Q: What does r2SCAN with HSE06 band edges give for a Zn monovacancy in tetragonal BaZnPF in P4/nmm, no. 129 (at the chemical potential limit most favorable to the defect)?
A: The formation energy with Fermi level at valence band top (charge +2) is 1.66 eV, the formation energy with Fermi level at valence band top (charge +1) is 2.70 eV, the formation energy with Fermi level at valence band top (charge 0) is 1.92 eV and the formation energy with Fermi level at valence band top (charge -2) is 2.43 eV.